Computed values

| compound | space group | theory | remark | result |
|---|---|---|---|---|
| cubic Mn1 Se2 V1 | Fd-3m, No. 227 | DFT (r2SCAN) | - | conventional cell volume 1240 Å³; number of atoms in the cell 64 |
| A15 Nb3Al | Pm-3n | TPSS | - | cell volume 138.5 Å³; number of atoms in the cell 8; volume per atom 17.32 Å³ |
| tetragonal In1 Zr1 | P4/nmm, No. 129 | DFT-LDA | - | unit cell volume 87.14 Å³; number of atoms in the cell 4 |
| hexagonal Dy1 Pt1 Sn1 | P-62m, No. 189 | DFT (r2SCAN) | - | conventional cell volume 193.4 Å³; number of formula units Z 3 |
| ZnOsO4 | Cmmm | DFT (r2SCAN) | - | volume of the unit cell 129.1 Å³; number of atoms in the cell 12 |
| orthorhombic Mg1 Pb3 Se2 Te2 | Cmmm, No. 65 | DFT (PBEsol) | - | unit cell volume 466.2 Å³; number of atoms in the cell 16 |
| AlB2-type TaB2 | P6/mmm | DFT (PBE) | - | unit-cell volume (3 atoms) 27.66 Å³ |
| Y3AlN4 | Pm-3m | PET-OMat-S (machine-learned potential) | - | unit-cell volume 108.9 Å³; number of formula units Z 1 |
| tetragonal Co1 Ru1 Sc1 Zr1 | P4mm, No. 99 | MACE-MPA-0 (machine-learned potential) | - | unit cell volume (4 atoms) 66.10 Å³ |
| tetragonal Cu1 H1 La1 Si1 | P4/nmm, No. 129 | DFT (r2SCAN) | - | unit cell volume (8 atoms) 131.2 Å³ |
| monoclinic ordered In1.5Al0.5NSb | Pm, No. 6 | hybrid DFT (HSE06) | - | unit cell volume (8 atoms) 165.7 Å³ |
| tetragonal Au1 Rh8 | I4/mmm, No. 139 | GFN1-xTB (tight binding) | - | cell volume V 263.9 Å³; number of formula units Z 2 |
| TiO2 | Cmcm | r²SCAN+U | - | cell volume (24 atoms) 403.9 Å³ |
| tetragonal Cu1 Hf1 Zr1 | P4/mmm, No. 123 | DFT (r2SCAN) | - | unit-cell volume 113.3 Å³; number of atoms in the cell 6 |
| hexagonal Br1 Sb1 Se1 | P63mc, No. 186 | rev-vdW-DF2 | - | unit cell volume (Z = 2) 179.1 Å³ |
| hexagonal Cd3 Ga2 Sr1 | P6/mmm, No. 191 | AM05 | - | volume of the conventional unit cell (6 atoms) 137.5 Å³; volume per atom 22.92 Å³ |
| tetragonal Ce1 Np1 O2 Te1 | I4mm, No. 107 | DFT (r2SCAN) | - | cell volume (Z = 2) 212.1 Å³ |
| Y2TaNbO8 | P2 | SOGGA11 | doubtful: this method may have relaxed the cell to another structure than the given one | unit-cell volume 158.1 Å³; number of atoms in the cell 12 |
| monoclinic Co1 Sb1 Te1 | P21/c, No. 14 | DFT (r2SCAN) | - | cell volume 250.4 Å³; number of atoms in the cell 12 |
| tetragonal Br6 Mn1 Ni1 Rb2 | I4/m, No. 87 | r²SCAN+U+rVV10 | - | unit cell volume 565.4 Å³; number of formula units Z 2 |
| monoclinic As3 Ga2 In2 P1 | C2, No. 5 | PET-MAD-S 1.6+D3(BJ) (machine-learned potential) | - | unit cell volume 390.7 Å³; number of formula units Z 2; volume per atom 24.42 Å³ |
| cubic In7 Pt1 | Fm-3m, No. 225 | DFT (PBEsol) | - | unit-cell volume (Z = 4) 728.2 Å³; volume per atom 22.75 Å³ |
| CsCl-type NpAs | Pm-3m, No. 221 | DFT (r2SCAN) | - | unit cell volume (2 atoms) 45.92 Å³ |
| tetragonal Al1 Pt6 Ta1 | P4/mmm, No. 123 | hybrid DFT (HSE06) | - | unit cell volume 120.9 Å³; number of atoms in the cell 8 |